| Formula | Symmetry | Case | Method | Result |
|---|---|---|---|---|
| alpha'-Sr2SiO4 | - | Si 2p core electrons, reference: silicon, in space group 227 | r²SCAN | binding energy relative to the valence band maximum 98.69 eV; XPS chemical shift -0.10 eV; core-level binding energy shift due to initial-state effects -2.25 eV; relaxation contribution to the binding energy shift 2.15 eV |
| chalcopyrite MgGeP2 | - | P 2p core electrons, reference: CoP, in space group 62 | r²SCAN | binding energy relative to the valence band maximum 127.57 eV; XPS chemical shift -1.93 eV; core-level binding energy shift due to initial-state effects -2.46 eV; relaxation contribution to the binding energy shift 0.54 eV |
| cubic Mg1 S1 | F-43m | S 2p core electrons, reference: 2H-TaS2, in space group 194 | r²SCAN | binding energy relative to the valence band maximum 159.88 eV; XPS chemical shift -0.93 eV; core-level binding energy shift due to initial-state effects -2.26 eV; relaxation contribution to the binding energy shift 1.32 eV |
| rhombohedral Ba4 Hf1 O6 | R-3c | O 1s core electrons, reference: IrO2, in space group 136 | r²SCAN | binding energy relative to the valence band maximum 527.45 eV; XPS chemical shift -2.55 eV; core-level binding energy shift due to initial-state effects -3.90 eV; relaxation contribution to the binding energy shift 1.34 eV |
| spinel ZnGa2O4 | - | Zn 2p3/2 core electrons | HSE06 | binding energy relative to the valence band maximum 1015.94 eV |
| monoclinic Bi1 O2 | C2/c | O 1s core electrons | HSE06 | binding energy relative to the valence band maximum 526.39 eV |
| chalcopyrite CdGeP2 | I-42d | Ge 3d5/2 core electrons | HSE06 | binding energy relative to the valence band maximum 29.29 eV |
| dolomite-type CaSn(BO3)2 | - | O 1s core electrons | HSE06 | binding energy relative to the valence band maximum 527.32 eV |
| brownmillerite-type Sr2In2O5 | - | Sr 3d core electrons, reference: strontium, in space group 225 | r²SCAN | binding energy relative to the valence band maximum 132.02 eV; XPS chemical shift -2.18 eV; core-level binding energy shift due to initial-state effects -3.90 eV; relaxation contribution to the binding energy shift 1.71 eV |
| beta-GaS | P63/mmc | S 2p core level, reference: 2H-TaS2, in space group 194 | r²SCAN | binding energy relative to the valence band maximum 161.79 eV; XPS chemical shift 0.98 eV; core-level binding energy shift due to initial-state effects 0.35 eV; relaxation contribution to the binding energy shift 0.63 eV |
| KInO | C2/m | In 3d core level, reference: indium, in space group 139 | r²SCAN | binding energy relative to the valence band maximum 444.33 eV; XPS chemical shift 0.43 eV; core-level binding energy shift due to initial-state effects -0.78 eV; relaxation contribution to the binding energy shift 1.21 eV |
| tetragonal Ba1 O6 Sr1 Ti2 | I4mm | O 1s core electrons | HSE06 | binding energy relative to the valence band maximum 526.39 eV |
| orthorhombic Al4 C1 O4 | Cmc21 | Al 2p3/2 core electrons | HSE06 | binding energy relative to the valence band maximum 71.32 eV |
| Zn8TeSe7 | F-43m | Te 3d core level, reference: NiTe2, in space group 164 | r²SCAN | binding energy relative to the valence band maximum 571.89 eV; XPS chemical shift -0.73 eV; core-level binding energy shift due to initial-state effects -1.90 eV; relaxation contribution to the binding energy shift 1.17 eV |
| H-type La2Si2O7 | P-1 | Si 2p core level, reference: silicon, in space group 227 | r²SCAN | binding energy relative to the valence band maximum 99.04 eV; XPS chemical shift 0.25 eV; core-level binding energy shift due to initial-state effects -1.80 eV; relaxation contribution to the binding energy shift 2.05 eV |
| β-Zn2V2O7 | - | O 1s core electrons, reference: IrO2, in space group 136 | r²SCAN | binding energy relative to the valence band maximum 528.24 eV; XPS chemical shift -1.76 eV; core-level binding energy shift due to initial-state effects -2.84 eV; relaxation contribution to the binding energy shift 1.08 eV |